First-principles data

B₂CPt₂Sr in I4/mmm | PBEsol | cell volume (Z = 2): 158.5 Å³
CoPd₄Sb₂ (cobalt palladium antimonide) in P6₃cm | r2SCAN+rVV10 | volume of the unit cell (Z = 6): 689.6 Å³
TiZnIn intermetallic in P6₃/mmc | r2SCAN | cell volume V (Z = 2): 105.1 Å³ | volume per atom: 17.51 Å³
MnCr₂SnO₆ (manganese chromium tin oxide) in R3 | SevenNet-0 (machine-learned potential) | unit-cell volume (hexagonal axes): 339.7 Å³ | number of atoms in the cell: 30